Compound  Symmetry  Method  ΔE_f [eV per atom]
SrCaZn2Bi4  No. 107  r²SCAN+rVV10  -0.50